Crystal	Symmetry	System	Theory	Result
CuSnIrS4	Imma	at 300 K	DFT-r2SCAN	single-grain lattice thermal conductivity κl (a axis, 100 nm grain) 3.5 W/mK; b-axis lattice thermal conductivity of a single 100 nm grain 4.5 W/mK; κL along c in a single 100 nm grain 3.5 W/mK
Al1 Bi1 Ga2 O6	C2/c, No. 15	-	DFT-r2SCAN	abs(CQ) for Ga 39.4 MHz; Ga NQR frequency ν_NQR (highest line) 20.2 MHz; Vzz at the Al nucleus 1.83 ×10²¹ V/m²; asymmetry parameter of the electric field gradient at Al 0.63; abs(CQ) for Al 6.49 MHz; Al NQR frequency ν_NQR (highest line) 1.82 MHz
F8 Ni2 Pd1	C2/m, No. 12	at 300 kelvin	r2SCAN+U	median phonon mean free path for heat conduction 34 nm; median group velocity of heat-carrying phonons 2.6 km s⁻¹; median relaxation time τ of the heat carriers 11 ps
diamond (C)	-	substitutional copper impurity	DFT-HSE06	charge-state transition level (-/2-) referenced to the VBM 4.05 eV; charge-state transition level (-/2-) under the CBM 1.25 eV
H4 Rb2 Zn1	Pnma, No. 62	-	DFT-r2SCAN	a-axis hole effective mass 1.4 m₀; b-axis hole effective mass 4.5 m₀; effective hole mass along the crystallographic c axis 5.7 m₀
eta-Ti4Ni2O	-	tin substitutional on titanium (16-fold site), sublattice concentration 1/16	HISS	net spin magnetic moment per cell 12.87 μB; maximum local spin moment 0.613 μB
Br7 Ca2 Cs1 Rb2	I4/mmm, No. 139	-	r2SCAN+rVV10	distance between the nearest calcium and bromine atoms 2.81 Å; distance between the nearest rubidium and bromine atoms 3.34 Å; distance between the nearest cesium and bromine atoms 3.94 Å
Li2 O1	Pnma, No. 62	ε_[100] = -0.8%, uniaxial	DFT-HSE06	calculated smallest valence-to-conduction band gap at the same k-point 7.551 eV; strain energy per atom 0.411 meV/atom; tension-positive uniaxial stress -1.588 GPa